First-principles data

P-3m1 Sc2C(0001) on Pca21 Bi2MoO6(110) by r²SCAN+rVV10 (remark: this method failed a lab check: work of separation) -> W_sep 4.49 J m-2
tetragonal selenium diiodide (P4_2/mnm) by DD-r²SCANH with spin-orbit coupling -> calculated band-gap energy 1.3 eV
orthorhombic calcium oxalate (Pmna), F replacing O, site 4h at 0 0.47 0.18, in the growth that favours it most by r²SCAN with HSE06 band edges -> E_f(q = +1, EF = E_VBM) -0.36 eV, E_f(q = 0, EF = E_VBM) 2.32 eV
rhombohedral MgPbTl2O6 (R3) by DFT-r2SCAN -> average Bader charge of Tl 1.59 e, average Bader charge of Pb 2.11 e, average Bader charge of Mg 1.77 e, average Bader charge of O -1.18 e
rhombohedral DyTlSe2 (R-3m), interstitial Dy by r²SCAN+rVV10 with HSE06 band edges (remark: 4f levels left out) -> trap level Et − Ev (-1/0) 1.48 eV, trap depth Ec − Et (-1/0) 0.22 eV
orthorhombic SBr3Cl (Pmn2_1) by DFT-HSE06 -> calculated band-gap energy 2.9 eV
SrLaGa3O7 (Cmm2), (111) surface by DFT-r2SCAN -> specific surface energy 1.2 J m-2
orthorhombic Fr3H2F (Immm) by r²SCAN+SOC -> band gap Eg including spin-orbit coupling (r2SCAN) 2.79 eV
triclinic MoMn2Se4 (P1) by DFT-r2SCAN -> 11 component of the elastic stiffness tensor in Voigt notation 84.1 GPa, 12 component of the elastic stiffness tensor in Voigt notation 9.7 GPa, 13 component of the elastic stiffness tensor in Voigt notation 5.5 GPa, 22 component of the elastic stiffness tensor in Voigt notation 79.3 GPa, 23 component of the elastic stiffness tensor in Voigt notation 9.2 GPa, 33 component of the elastic stiffness tensor in Voigt notation 76.1 GPa
monoclinic ZnBa2Si2O7 (C2/c), Rb replacing Ba, 12.5% Rb by DFT-r2SCAN -> net spin magnetic moment per cell 1 Bohr magnetons, largest single-site spin moment (m_max) 0.110 Bohr magnetons
Mg3WO6 (R-3), O vacancy, site 18f at 0.02 0.2 0.4 by DD-RSH-CAM (remark: further charges may be stable) -> trap level Et − Ev (+1/+2) 4.74 eV, trap depth Ec − Et (+1/+2) 1.59 eV, trap level Et − Ev (0/+1) 5.31 eV, trap depth Ec − Et (0/+1) 1.02 eV
IrSbSe4 (C2/m) by DFT-HSE06 -> calculated band-gap energy 1.0 eV
tetragonal Sc4MgS5 (I4/m) by DFT-r2SCAN -> bulk modulus 100 GPa
monoclinic Ca4GeN4 (P2_1/c), C replacing N, site 4e at 0.4 0.52 0.61, in the growth that favours it most by r²SCAN with HSE06 band edges (remark: further charges may be stable) -> ΔHf (EF = E_VBM + Eg/2) 2.47 eV
BaRhAl4 (Pmma) by DFT-r2SCAN -> 11 component of the elastic stiffness tensor in Voigt notation 121 GPa, 12 component of the elastic stiffness tensor in Voigt notation 46.8 GPa, 13 component of the elastic stiffness tensor in Voigt notation 27.8 GPa, 22 component of the elastic stiffness tensor in Voigt notation 129 GPa, 23 component of the elastic stiffness tensor in Voigt notation 35.5 GPa, 33 component of the elastic stiffness tensor in Voigt notation 75.6 GPa
TiTaW2Si2 (Fmm2) by DFT-HSE06 -> ΔEf -0.5 eV per atom